At the DFT (r2SCAN) level, SrCuAg [P-6m2] shows an elastic constant (C11) of 84.4 GPa, an elastic constant (C12) of 48.0 GPa, an elastic constant (C13) of 31.7 GPa, an elastic constant (C33) of 51.0 GPa and an elastic constant (C44) of 23.5 GPa.
At the DFT (r2SCAN) level, Sb_As at the interface of Al(001) with As-terminated GaAs(001) (at a coverage of 1.56 × 10¹⁴ atoms cm⁻²) (remark: an idealized interface; this method failed its lab check on Si and Ge) shows an energy relative to the main interface site (in place of As, in the interior of GaAs) of 0.06 eV, an energy relative to the main interface site (in place of As, in the seventh atomic layer of GaAs) of 0.06 eV, an energy relative to the main interface site (in place of As, in the third atomic layer of GaAs) of 0.05 eV and an energy relative to the main interface site (in place of As, in the first atomic layer of GaAs) of 0.00 eV.
According to DFT (r2SCAN), Bi1 F6 Li1 Zn1 [P-31c] has a quadrupole coupling size (Bi) of 57.9 MHz, a highest NQR line (Bi) of 9.65 MHz, a field gradient Vzz (Zn) of 0.60 ×10²¹ V/m², a field gradient's asymmetry (Zn) of 0.00, a quadrupole coupling size (Zn) of 1.78 MHz and a highest NQR line (Zn) of 0.534 MHz.
At the DFT (r2SCAN) level, Hf3 Sc2 Zn2 [R3m] shows an absorption of a small sphere in water (400 to 700 nm) of 13 μm²/μm³ and an absorption of a small sphere in water (700 to 1350 nm) of 4.7 μm²/μm³.
At the DFT (r2SCAN) level, SrSi2O5 [Cmce] shows a bulk over shear modulus of 1.67, a longitudinal sound speed of 7.40 km/s, a transverse sound speed of 4.27 km/s, a mean sound speed of 4.74 km/s, a Debye temperature of 649 K and a minimum lattice thermal conductivity of 1.9 W/(m K).
At the DFT (r2SCAN) level, interstitial titanium diffusion in zircon-type ZrSiO4 (q=+2, unpaired electrons: 2) shows a migration barrier (along [0 0 1]) of 0.31 eV and a upper bound on the migration barrier (in all three dimensions) of 2.86 eV.
According to DFT (r2SCAN), BaLaMg17 [R3m] has a mean Bader charge (Ba) of 1.03 e and a mean Bader charge (La) of 1.15 e.
According to r2SCAN+rVV10, a TiN(001)/corundum-type In2O3(11−20) stack (remark: this method failed a lab check: a work of adhesion's change between two substrates) has a work of separation of 2.08 J/m², a work of adhesion (at most twice the metal's surface energy) of 2.08 J/m² and a contact angle of 80.4 degrees.
At the r2SCAN+rVV10 level, Al2 Bi1 Se4 [P4/nnc] (T/K = 300) shows a lattice thermal conductivity within one 100 nm grain (a) of 1.3 W/(m K), a lattice thermal conductivity within one 100 nm grain (b) of 1.3 W/(m K) and a lattice thermal conductivity within one 100 nm grain (c) of 3.1 W/(m K).
According to AM05, MnPd2 [Immm] (remark: not the ground state) has a magnetic moment of 1.5 μB/atom.
According to r2SCAN+SOC, Bi5 Ga4 In2 P1 [P3m1] has a volume of 32 Å³/atom.
According to diffusion Monte Carlo on cohesion (with LDA's fixed nodes, against r2SCAN+rVV10), BO (boron monoxide) [Pnnm] has a correction by diffusion Monte Carlo to the cohesive energy of -0.16 eV per atom.